RbLiCe2S4 in No. 63, absolute temperature 300 K by r2SCAN+rVV10 → a-axis phonon thermal conductivity κph 3.9 W/(m·K), b-direction phonon thermal conductivity kph 2.0 W/(m·K), LTC along the c-axis 2.2 W/(m·K)
Sr2NiN2 in No. 139, absolute temperature 600 K by r2SCAN → lattice component of thermal conductivity (κl) 4.3 W/(m·K), phonon thermal conductivity of the isotopically pure crystal 4.4 W/(m·K), lattice contribution to the thermal conductivity with 100 nm grains 3.5 W/(m·K), lattice contribution to the thermal diffusivity 2.0 mm²/s, constant-volume heat capacity 2.17 MJ/(m³ K), heat-capacity-weighted anharmonic phonon linewidth as a percentage of frequency 4.2
KPrTe2 in R-3m, at 300 K by r2SCAN+rVV10 → a-axis phonon thermal conductivity κph 3.4 W/(m·K), b-direction phonon thermal conductivity kph 3.4 W/(m·K), LTC along the c-axis 1.8 W/(m·K)
SrGa2O4 in P21/c, at 300 K by r2SCAN → a-axis phonon thermal conductivity κph 1.5 W/(m·K), b-direction phonon thermal conductivity kph 1.6 W/(m·K), LTC along the c-axis 1.5 W/(m·K)
Sr4SiP4 in No. 137, absolute temperature 600 K by r2SCAN+rVV10 → a-axis phonon thermal conductivity κph 2.1 W/(m·K), b-direction phonon thermal conductivity kph 2.1 W/(m·K), LTC along the c-axis 2.1 W/(m·K)
Ca11(CN2)2N6 in No. 136, absolute temperature 300 K by r2SCAN → LTC along the c-axis 3.4 W/(m·K)
MgFe(CO3)2 in No. 2, absolute temperature 600 K by r2SCAN+U → lattice component of thermal conductivity (κl) 4.7 W/(m·K), phonon thermal conductivity of the isotopically pure crystal 4.8 W/(m·K), lattice contribution to the thermal conductivity with 100 nm grains 4.2 W/(m·K), lattice contribution to the thermal diffusivity 1.3 mm²/s, constant-volume heat capacity 3.57 MJ/(m³ K), heat-capacity-weighted anharmonic phonon linewidth as a percentage of frequency 3.0
BaSc2Si3O10 in No. 11, absolute temperature 300 K by r2SCAN → a-axis phonon thermal conductivity κph 4.4 W/(m·K), b-direction phonon thermal conductivity kph 3.5 W/(m·K), LTC along the c-axis 4.8 W/(m·K)
Mg2CdSe3 in No. 9, absolute temperature 300 K by r2SCAN+rVV10 → a-axis phonon thermal conductivity κph 5.7 W/(m·K), b-direction phonon thermal conductivity kph 5.0 W/(m·K), LTC along the c-axis 5.5 W/(m·K)
Li4TaN3 in Ibca, at 600 K by r2SCAN → a-axis phonon thermal conductivity κph 3.5 W/(m·K), b-direction phonon thermal conductivity kph 3.2 W/(m·K), LTC along the c-axis 3.1 W/(m·K)
Na2Cu2Si4O11 in No. 2, absolute temperature 300 K by r2SCAN → lattice component of thermal conductivity (κl) 2.9 W/(m·K), phonon thermal conductivity of the isotopically pure crystal 2.9 W/(m·K), lattice contribution to the thermal conductivity with 100 nm grains 2.4 W/(m·K), lattice contribution to the thermal diffusivity 1.4 mm²/s, constant-volume heat capacity 2.03 MJ/(m³ K), heat-capacity-weighted anharmonic phonon linewidth as a percentage of frequency 3.3
Ba2TiSe4 in No. 11, absolute temperature 600 K by r2SCAN+rVV10 → lattice component of thermal conductivity (κl) 0.47 W/(m·K), phonon thermal conductivity of the isotopically pure crystal 0.48 W/(m·K), lattice contribution to the thermal conductivity with 100 nm grains 0.43 W/(m·K), lattice contribution to the thermal diffusivity 0.36 mm²/s, constant-volume heat capacity 1.32 MJ/(m³ K), heat-capacity-weighted anharmonic phonon linewidth as a percentage of frequency 7.8
GaVO3 in No. 63, absolute temperature 600 K by r2SCAN+U → lattice component of thermal conductivity (κl) 9.1 W/(m·K), phonon thermal conductivity of the isotopically pure crystal 9.2 W/(m·K), lattice contribution to the thermal conductivity with 100 nm grains 7.0 W/(m·K), lattice contribution to the thermal diffusivity 2.4 mm²/s, constant-volume heat capacity 3.75 MJ/(m³ K), heat-capacity-weighted anharmonic phonon linewidth as a percentage of frequency 2.6
UTiNb2O10 in No. 70, absolute temperature 300 K by r2SCAN → lattice component of thermal conductivity (κl) 2.7 W/(m·K), phonon thermal conductivity of the isotopically pure crystal 2.7 W/(m·K), lattice contribution to the thermal conductivity with 100 nm grains 2.4 W/(m·K), lattice contribution to the thermal diffusivity 1.2 mm²/s, constant-volume heat capacity 2.31 MJ/(m³ K), heat-capacity-weighted anharmonic phonon linewidth as a percentage of frequency 4.3
AgGaSiSe4 in No. 82, absolute temperature 300 K by r2SCAN+rVV10 → lattice component of thermal conductivity (κl) 2.2 W/(m·K), phonon thermal conductivity of the isotopically pure crystal 2.3 W/(m·K), lattice contribution to the thermal conductivity with 100 nm grains 1.3 W/(m·K), lattice contribution to the thermal diffusivity 1.4 mm²/s, constant-volume heat capacity 1.58 MJ/(m³ K), heat-capacity-weighted anharmonic phonon linewidth as a percentage of frequency 1.9
La2CuInS5 in No. 36, absolute temperature 300 K by r2SCAN → a-axis phonon thermal conductivity κph 2.5 W/(m·K), b-direction phonon thermal conductivity kph 1.7 W/(m·K), LTC along the c-axis 1.8 W/(m·K)